DFT results

According to r2SCAN, tetragonal intermetallic Co2NiGa3 (P4/mmm, No. 123) (-1.5% biaxial strain in the (001) plane, other dimensions held) has a calculated E_g of 0.00 eV.

At the r2SCAN level, SrTa2Ir2 (I4/mmm) shows a N_4d(E_F) of Sr in states/(eV·Sr atom) of 0.52, a N_5d(E_F) of Ta in states/(eV·Ta atom) of 0.66 and a N_5d(E_F) of Ir in states/(eV·Ir atom) of 0.21.

According to r2SCAN, tetragonal intermetallic CaZn2Al2 (I4/mmm, No. 139) has a Ca-projected mean phonon frequency of 159 cm⁻¹, a Zn-projected mean phonon frequency of 145 cm⁻¹ and an Al-projected mean phonon frequency of 232 cm⁻¹.

At the r2SCAN level, VNi2Rh6 (C2/m) shows a plasma frequency ω_p of 3.96 eV, a √⟨v_F²⟩ of 2.59 ×10⁵ m/s, a bulk resistivity × electron mean free path of 9.07 ×10⁻¹⁶ Ω m², a lowest Drude plasma frequency of 3.68 eV, an ω_p,max of 4.26 eV and a best-axis ρλ of 7.84 ×10⁻¹⁶ Ω m².

According to HSE06 + SOC, conduction electrons in trigonal Ga2Mg2S3Se2 (P-3m1, No. 164) has a S at carrier concentration 1e+18 cm⁻³ and T = 900 K of -480 μV K⁻¹, a S at carrier concentration 1e+19 cm⁻³ and T = 900 K of -292 μV K⁻¹ and a S at carrier concentration 1e+20 cm⁻³ and T = 900 K of -163 μV K⁻¹.

According to r2SCAN, the Pt_Sr + Sr_Pt antisite pair in monoclinic strontium platinum phosphide SrPt4P6 (C2/c, No. 15) (charge: 0) has a total energy change on exchanging the positions of two nearby atoms of 6.36 eV.

According to an optimally tuned hybrid with spin-orbit coupling, monoclinic B11Li6O22Rb5 (C2, No. 5) (on the r2SCAN structure) has a calculated E_g^dir of 8.48 eV.

At the r2SCAN level, monoclinic silver selenide Ag3Se2 (C2/m, No. 12) shows a plasma frequency ω_p of 2.89 eV, a √⟨v_F²⟩ of 3.21 ×10⁵ m/s, a bulk resistivity × electron mean free path of 20.8 ×10⁻¹⁶ Ω m², a lowest Drude plasma frequency of 2.70 eV, an ω_p,max of 3.06 eV and a best-axis ρλ of 19.2 ×10⁻¹⁶ Ω m².

At the SCAN+rVV10 level, the orthorhombic ordered Sc0.8Ga0.2N(010) surface (Immm, No. 71) (4.5 Å film) shows a surface ionisation energy of 3.92 eV.

According to r2SCAN, trigonal GeNi3Si5 (P-3m1, No. 164) has a ΔE_f of -0.30 eV atom⁻¹.

At the MACE-MPA-0+D3(BJ) (machine-learned potential) level, monoclinic As3Ba2In2PSr (Cm, No. 8) shows a ΔE_f of -0.83 eV atom⁻¹.

At the HSE06 level, monoclinic As5Br4Ga5H5I (Cm, No. 8) shows a bandgap calculated with spin–orbit coupling (SOC) of 1.68 eV.